Computed values

[r2SCAN meta-GGA] orthorhombic VP3 (No. 44): intraband plasma frequency = 0.88 eV, RMS Fermi velocity = 2.73 ×10⁵ m/s, ρ·λ = 196 ×10⁻¹⁶ Ω m², plasma frequency along the direction where it is lowest = 0.75 eV, maximum Drude plasma frequency = 0.96 eV, ρλ product along the best axis = 176 ×10⁻¹⁶ Ω m²
[r2SCAN meta-GGA] hexagonal Pd3Co (No. 194): intraband plasma frequency = 4.73 eV, RMS Fermi velocity = 3.41 ×10⁵ m/s, ρ·λ = 9.93 ×10⁻¹⁶ Ω m², plasma frequency along the direction where it is lowest = 3.95 eV, maximum Drude plasma frequency = 5.08 eV, ρλ product along the best axis = 9.08 ×10⁻¹⁶ Ω m²
[r2SCAN meta-GGA] tetragonal Zn2Au3Ti (No. 123): intraband plasma frequency = 5.98 eV, RMS Fermi velocity = 7.11 ×10⁵ m/s, ρ·λ = 10.3 ×10⁻¹⁶ Ω m², plasma frequency along the direction where it is lowest = 4.92 eV, maximum Drude plasma frequency = 6.45 eV, ρλ product along the best axis = 8.98 ×10⁻¹⁶ Ω m²
[r2SCAN meta-GGA] tetragonal Pd4NiTi5 (No. 123): intraband plasma frequency = 4.05 eV, RMS Fermi velocity = 3.20 ×10⁵ m/s, ρ·λ = 10.5 ×10⁻¹⁶ Ω m², plasma frequency along the direction where it is lowest = 3.91 eV, maximum Drude plasma frequency = 4.13 eV, ρλ product along the best axis = 9.58 ×10⁻¹⁶ Ω m²
[r2SCAN meta-GGA] hexagonal Pb3NiDy5 (No. 193): intraband plasma frequency = 2.21 eV, RMS Fermi velocity = 2.42 ×10⁵ m/s, ρ·λ = 27.3 ×10⁻¹⁶ Ω m², plasma frequency along the direction where it is lowest = 1.73 eV, maximum Drude plasma frequency = 2.95 eV, ρλ product along the best axis = 17.6 ×10⁻¹⁶ Ω m²
[r2SCAN meta-GGA] tetragonal PdLaGe3 (No. 107): intraband plasma frequency = 4.86 eV, RMS Fermi velocity = 8.93 ×10⁵ m/s, ρ·λ = 19.2 ×10⁻¹⁶ Ω m², plasma frequency along the direction where it is lowest = 2.93 eV, maximum Drude plasma frequency = 5.58 eV, ρλ product along the best axis = 15.0 ×10⁻¹⁶ Ω m²
[r2SCAN meta-GGA] HfTiSbAs (P63mc): intraband plasma frequency = 2.26 eV, RMS Fermi velocity = 3.51 ×10⁵ m/s, ρ·λ = 36.7 ×10⁻¹⁶ Ω m², plasma frequency along the direction where it is lowest = 1.99 eV, maximum Drude plasma frequency = 2.38 eV, ρλ product along the best axis = 32.8 ×10⁻¹⁶ Ω m²
[r2SCAN meta-GGA] orthorhombic In6Pd5 (No. 71): intraband plasma frequency = 5.47 eV, RMS Fermi velocity = 8.47 ×10⁵ m/s, ρ·λ = 14.4 ×10⁻¹⁶ Ω m², plasma frequency along the direction where it is lowest = 4.68 eV, maximum Drude plasma frequency = 5.94 eV, ρλ product along the best axis = 12.4 ×10⁻¹⁶ Ω m²
[r2SCAN meta-GGA] orthorhombic CuNiNb (No. 71): intraband plasma frequency = 5.44 eV, RMS Fermi velocity = 4.61 ×10⁵ m/s, ρ·λ = 8.16 ×10⁻¹⁶ Ω m², plasma frequency along the direction where it is lowest = 5.14 eV, maximum Drude plasma frequency = 5.98 eV, ρλ product along the best axis = 7.39 ×10⁻¹⁶ Ω m²
[r2SCAN meta-GGA] tetragonal Sn8IrCa2 (No. 123): intraband plasma frequency = 3.33 eV, RMS Fermi velocity = 6.40 ×10⁵ m/s, ρ·λ = 30.6 ×10⁻¹⁶ Ω m², plasma frequency along the direction where it is lowest = 2.70 eV, maximum Drude plasma frequency = 3.61 eV, ρλ product along the best axis = 26.5 ×10⁻¹⁶ Ω m²
[r2SCAN meta-GGA] tetragonal Pt2Zr4O (No. 139): intraband plasma frequency = 2.27 eV, RMS Fermi velocity = 3.16 ×10⁵ m/s, ρ·λ = 33.6 ×10⁻¹⁶ Ω m², plasma frequency along the direction where it is lowest = 1.50 eV, maximum Drude plasma frequency = 2.56 eV, ρλ product along the best axis = 27.8 ×10⁻¹⁶ Ω m²
[r2SCAN meta-GGA] Ba14Ir3Au6 (P3m1): intraband plasma frequency = 1.26 eV, RMS Fermi velocity = 1.91 ×10⁵ m/s, plasma frequency along the direction where it is lowest = 1.18 eV, maximum Drude plasma frequency = 1.30 eV
[r2SCAN+rVV10] trigonal PtTeS (No. 156): intraband plasma frequency = 2.50 eV, RMS Fermi velocity = 4.62 ×10⁵ m/s, ρ·λ = 39.6 ×10⁻¹⁶ Ω m², plasma frequency along the direction where it is lowest = 2.39 eV, maximum Drude plasma frequency = 2.55 eV, ρλ product along the best axis = 39.4 ×10⁻¹⁶ Ω m²
[r2SCAN meta-GGA] orthorhombic Cr2VSi (No. 40): intraband plasma frequency = 3.20 eV, RMS Fermi velocity = 2.89 ×10⁵ m/s, ρ·λ = 14.7 ×10⁻¹⁶ Ω m², plasma frequency along the direction where it is lowest = 2.71 eV, maximum Drude plasma frequency = 3.88 eV, ρλ product along the best axis = 10.2 ×10⁻¹⁶ Ω m²
[r2SCAN meta-GGA] C15 Mo2Zr (No. 227): intraband plasma frequency = 5.09 eV, RMS Fermi velocity = 6.00 ×10⁵ m/s, ρ·λ = 12.0 ×10⁻¹⁶ Ω m²
[r2SCAN meta-GGA] tetragonal ReAcPO (No. 129): intraband plasma frequency = 3.66 eV, RMS Fermi velocity = 5.38 ×10⁵ m/s, ρ·λ = 20.3 ×10⁻¹⁶ Ω m², plasma frequency along the direction where it is lowest = 0.28 eV, maximum Drude plasma frequency = 4.47 eV, ρλ product along the best axis = 13.6 ×10⁻¹⁶ Ω m²